According to r2SCAN+rVV10, KSmTe2 (R-3m, no. 166) (remark: 4f levels left out) has a pressure derivative of the band gap of -80.2 meV/GPa, a computed band-gap deformation potential dE_g/d ln V of 2.48 eV, a computed hydrostatic deformation potential of the lowest direct gap (dE/d ln V) of 2.04 eV and a bulk modulus of elasticity of 31.0 GPa.
At the r2SCAN+rVV10 level, potassium gold(III) chloride (KAuCl4) (P2_1/c, no. 14) shows a pressure derivative of the band gap of -86.6 meV/GPa, a computed band-gap deformation potential dE_g/d ln V of 1.38 eV, a computed hydrostatic deformation potential of the lowest direct gap (dE/d ln V) of 1.38 eV and a bulk modulus of elasticity of 16.0 GPa.
According to r2SCAN+rVV10, Ca3SbP (Pnma, no. 62) has a pressure derivative of the band gap of -8.4 meV/GPa, a computed band-gap deformation potential dE_g/d ln V of 0.36 eV, a computed hydrostatic deformation potential of the lowest direct gap (dE/d ln V) of 0.36 eV and a bulk modulus of elasticity of 42.7 GPa.
According to r2SCAN+U, CuNiCoF6 (C2/c) has a pressure derivative of the band gap of -29.8 meV/GPa, a computed band-gap deformation potential dE_g/d ln V of 2.80 eV, a normalized volume derivative of the magnetic moment, (V/M)(dM/dV) of 0.03 and a bulk modulus of elasticity of 93.8 GPa.
At the DFT (r2SCAN) level, lanthanum magnesium hexaluminate (LaMgAl11O19) (P6_3mc, no. 186) shows a pressure derivative of the band gap of 27.3 meV/GPa, a computed band-gap deformation potential dE_g/d ln V of -5.56 eV, a computed hydrostatic deformation potential of the lowest direct gap (dE/d ln V) of -5.94 eV and a bulk modulus of elasticity of 204 GPa.
According to DFT (r2SCAN), CaMg2FeH8 (P-3m1, no. 164) has a pressure derivative of the band gap of 20.8 meV/GPa, a computed band-gap deformation potential dE_g/d ln V of -1.23 eV, a computed hydrostatic deformation potential of the lowest direct gap (dE/d ln V) of -1.44 eV and a bulk modulus of elasticity of 59.2 GPa.
At the DFT (r2SCAN) level, RbCoC4O4 (C2/c, no. 15) shows a pressure derivative of the band gap of -29.0 meV/GPa, a computed band-gap deformation potential dE_g/d ln V of 0.30 eV, a computed hydrostatic deformation potential of the lowest direct gap (dE/d ln V) of 0.31 eV and a bulk modulus of elasticity of 10.2 GPa.
At the r2SCAN+rVV10 level, tellurium (Te) (R-3m, no. 166) shows a pressure derivative of the band gap of -119 meV/GPa, a computed band-gap deformation potential dE_g/d ln V of 2.79 eV, a computed hydrostatic deformation potential of the lowest direct gap (dE/d ln V) of 3.58 eV and a bulk modulus of elasticity of 23.6 GPa. In experiments on Te (P3121), the pressure slope of the gap is -200 meV/GPa (direct, from exponential fit to pressure dependence, laser emission) and the bulk modulus is 24 GPa.